First-principles data

Q: What does r²SCAN+rVV10 give for C15H20ClNO3 in P-1?
A: The calculated min. direct gap is 3.86 eV.

Q: What does r²SCAN+U give for BMnO4Sr in Pnma?
A: The calculated min. direct gap is 2.08 eV.

Task: estimate the HSE result for GeScTe3 in P-31m.
Answer: calculated min. direct gap 1.46 eV and calculated E_gap with SO coupling 0.74 eV

Task: estimate the HSE result for C4H8Cl3MnN in Cmc21.
Answer: calculated min. direct gap 5.36 eV

Task: estimate the HSE result for CuAu-type In0.5Ga0.5As.
Answer: calculated min. direct gap 0.62 eV, density 5.42 g/cm3 and energy relative to competing phases 22 meV per atom
As measured, In0.5Ga0.5As (alloy, F-43m) has a band gap of 0.72 eV (polycrystal, 300 K, direct, n = 5e16 to 2.5e18 cm-3, photoconductivity).

Q: What does HSE give for Bi2WO6 in Pca21 (on the r2SCAN structure)?
A: The calculated min. direct gap is 3.37 eV.

Q: What does HSE give for BaLi2S4Ti in I-42m?
A: The calculated min. direct gap is 3.19 eV and the calculated E_gap with SO coupling is 3.17 eV.

Task: estimate the HSE result for CrGa2O8Pu in Cmmm.
Answer: calculated min. direct gap 2.17 eV

Task: estimate the HSE result for Ba3Ga2O8Ti in P-3m1.
Answer: calculated min. direct gap 4.43 eV and calculated E_gap with SO coupling 4.28 eV

Task: estimate the HSE result for Ba4OPSb in I4mm.
Answer: calculated min. direct gap 1.21 eV, calculated E_gap with SO coupling 1.07 eV and calculated min. direct gap (incl. SOC) 1.07 eV

Q: What does HSE give for KPuO(PO4) in C2/c?
A: The calculated min. direct gap is 2.74 eV.

Q: What does r²SCAN give for Ca5N4Pu in C2/m?
A: The calculated min. direct gap is 0.61 eV.

Task: estimate the HSE result for Ag3Ca2Se6U in C2/m.
Answer: calculated min. direct gap 1.61 eV

Task: estimate the r²SCAN0 result for Cs2GeO3 in Cmcm.
Answer: calculated min. direct gap 5.89 eV, density 4.86 g/cm3 and energy relative to competing phases 34 meV per atom

Q: What does HSE give for C9H14N2O7 in P21?
A: The calculated min. direct gap is 4.80 eV and the calculated E_gap with SO coupling is 4.75 eV.

Task: estimate the HSE result for Ba2LaNaS4 in P2/m.
Answer: calculated min. direct gap 2.46 eV and calculated E_gap with SO coupling 2.41 eV

Q: What does HSE give for BiRuTe in P21/c?
A: The calculated min. direct gap is 1.02 eV.

Task: estimate the r²SCAN result for YBO2Se in Cmc21.
Answer: calculated min. direct gap 3.26 eV

Q: What does HSE give for Br4Cl3SeY3 in P3m1?
A: The calculated min. direct gap is 4.23 eV and the calculated E_gap with SO coupling is 4.14 eV.

Q: What does HSE give for Br6Ca2KNa in R3?
A: The calculated min. direct gap is 5.82 eV, the calculated E_gap with SO coupling is 5.67 eV and the calculated min. direct gap (incl. SOC) is 5.67 eV.

Q: What does HSE give for As2Ba2Cu in C2/m?
A: The calculated min. direct gap is 0.38 eV, the calculated E_gap with SO coupling is 0.38 eV and the calculated min. direct gap (incl. SOC) is 0.38 eV.

Q: What does HSE give for At2Eu in P-3m1?
A: The calculated min. direct gap is 3.00 eV and the calculated E_gap with SO coupling is 2.74 eV.

Task: estimate the HSE result for KCm(NH2)4 in C2/c.
Answer: calculated min. direct gap 3.87 eV and calculated E_gap with SO coupling 3.49 eV

Task: estimate the r²SCAN result for OS2Sr3 in P-3m1.
Answer: calculated min. direct gap 3.31 eV